Calculated properties

At the PET-OMat-S (machine-learned potential) level, Li2InPb (space group Fm-3m) shows a cell volume V of 336.1 Å³ and a number of atoms in the cell of 16.
According to r2SCAN, Ba₂PdGe (space group R3m) has a unit cell volume (hexagonal axes) of 476.9 Å³ and a number of atoms in the cell of 12.
At the r2SCAN level, RhIrGe4 (space group C2/c) shows a unit cell volume (24 atoms) of 411.1 Å³ and a volume per atom of 17.13 Å³.
According to PBEsol, HgPbSTe (space group P3m1) has a conventional cell volume of 130.8 Å³ and a number of formula units Z of 1.
At the PET-OMat-S (machine-learned potential) level, CoNiC₂O₆ (space group R3̄) shows a volume of the conventional unit cell (hexagonal axes) of 285.5 Å³ and a number of formula units Z of 3.
At the HSE06 level, IrTaO₄ (space group C2/c) shows a volume of the unit cell (48 atoms) of 541.9 Å³ and a volume per atom of 11.29 Å³.
According to r²SCANh, rhombohedral GdOF has a volume of the conventional unit cell (hexagonal axes, 18 atoms) of 248.0 Å³ and a volume per atom of 13.78 Å³.
At the r2SCAN level, GdSc₃S₆ (space group P2₁/m) shows a cell volume (Z = 2) of 410.0 Å³.
At the LDA level, Ni shows a unit-cell volume (4 atoms) of 40.29 Å³ and a volume per atom of 10.07 Å³.
According to PBEsol, Zn2SeTe (space group R3m) has a unit cell volume (hexagonal axes) of 301.8 Å³ and a number of atoms in the cell of 12.
According to LDA, Cu₂CdTiS₂Se₂ (space group Fmm2) has a volume of the conventional unit cell of 655.4 Å³, a number of formula units Z of 4 and a volume per atom of 20.48 Å³.
According to PET-OMat-S (machine-learned potential), CsVS₂ (space group C2/c) has a cell volume of 506.8 Å³ and a number of atoms in the cell of 16.
According to SevenNet-0 (machine-learned potential), zinc-blende TiN has a cell volume of 97.71 Å³ and a number of formula units Z of 4.
At the CHGNet 0.3.0 (machine-learned potential) level, beta-CsCl shows a volume of the conventional unit cell (Z = 4) of 360.8 Å³.
At the PET-OMat-S (machine-learned potential) level, Zr2Ti2Mo3N7 (space group R3m) shows a unit-cell volume (hexagonal axes) of 442.1 Å³, a number of formula units Z of 3 and a volume per atom of 10.53 Å³.
At the r2SCAN level, CaGdNi₂Al₄ (space group Amm2) shows a unit cell volume of 292.0 Å³, a number of formula units Z of 2 and a volume per atom of 18.25 Å³.